Simulation summary

Compound & Symmetry & System & Theory & Remark & Result \\
\hline
ScFr2Te3 & No. 63 & - & r2SCAN+rVV10 & - & density of states at the Fermi level with spin-orbit coupling 0.09 per eV per atom \\
Sc6C2SeS3 & C2/m & - & HSE06 & - & theoretical VBM–CBM gap 0.00 eV \\
C22F14 & P21/c & -3% biaxial strain in the (010) plane & rVV10 & - & electron effective mass m* 2.33 m0 \\
Sc2O2S(0001) grown on LuVO4(100) & - & - & r2SCAN+rVV10 with HSE06 band edges & - & valence band offset (Sc2O2S relative to LuVO4) 1.99 eV; conduction band offset (Sc2O2S relative to LuVO4) 0.82 eV \\
Te3SeO8 & No. 5 & - & r2SCAN & - & ρ_calc 5.498 g/cm^3; average nearest-neighbor distance 1.833 Å; a-axis lattice constant 6.786 Å; length of lattice vector b 6.933 Å; unit-cell edge length c 7.572 Å; cell angle beta (conventional cell) 90.73 degrees \\
interface of Ga0.0625In0.9375As with Ga0.125In0.875P (substrate: InP(001)) & - & - & HSE06 + spin-orbit coupling & - & conduction band offset (Ga0.125In0.875P relative to Ga0.0625In0.9375As) 0.478 eV; valence band offset (Ga0.0625In0.9375As relative to Ga0.125In0.875P) 0.521 eV; theoretical bandgap of Ga0.0625In0.9375As 0.346 eV; theoretical bandgap of Ga0.125In0.875P 1.35 eV \\
Ag6Pt & No. 139 & - & PBEsol & - & E_form 0.01 eV per atom \\
Mg2SeS & No. 115 & - & WC & - & V/N 24.3 Å^3/atom \\
Ag2CdSnSe3S & Cm & - & r2SCAN+rVV10 & may be too low, without LO-TO splitting & max. phonon frequency 329 1/cm \\
Cr8Fe3CuS16 & No. 160 & - & r2SCAN & - & S 3p orbital occupancy per atom 4.7; centre of gravity of the occupied S 3p states with respect to the Fermi energy -3.82 eV \\
Zr3P & No. 63 & (010) facet & r2SCAN & - & workfunction 3.84 eV \\
Sn8Al15FeO32 & No. 1 & - & r2SCAN & - & ρ_calc 4.03 g/cm^3; energy relative to competing phases 89 meV per atom; E_coh 5.74 eV per atom \\